[r²SCAN] Mg3Pd2CuIn3 (P-62m): ρλ along the worst axis = 15.2 ×10⁻¹⁶ Ω m²
[r²SCAN] hexagonal Hf₆ZnBi₂ (P6̄2m, no. 189): ρλ along the worst axis = 68.4 ×10⁻¹⁶ Ω m²
[r²SCAN] tetragonal Zr₂Rh₂In (P4/mbm, no. 127): ρλ along the worst axis = 15.0 ×10⁻¹⁶ Ω m²
[r²SCAN] tetragonal FeNi₃Pt₁₂ (P4/mmm, no. 123): ρλ along the worst axis = 9.31 ×10⁻¹⁶ Ω m², spin polarization of the current = 30 %